Si3C (space group P-4m2), neutral O interstitial, 32-atom cell / DFT (PBE) / greatest distance moved by any host atom 0.825 angstrom
InTe (space group P-6m2, #187), Cu_i^0, 32-site supercell / PBE+D3(BJ) / greatest distance moved by any host atom 0.377 angstrom
Cd6Se5Te (space group R3, #146), Te_i^0, 24-site supercell / DFT (PBEsol) / greatest distance moved by any host atom 1.661 angstrom
ordered MoS0.5Se1.5 (space group P-3m1, #164), S_i^0, 36-site supercell / PBE+D3(BJ) / greatest distance moved by any host atom 1.476 angstrom